Calculated properties

Task: estimate the r2SCAN+rVV10 result for C22H42Si2 [P-1, No. 2].
Answer: mean Bader charge (Si) 2.89 e and mean Bader charge (H) 0.00 e

Q: What does r²SCAN give for TaNi2Pt [I-4m2, No. 119]?
A: The mean Bader charge (Ta) is 1.56 e, the mean Bader charge (Ni) is -0.20 e and the mean Bader charge (Pt) is -1.15 e.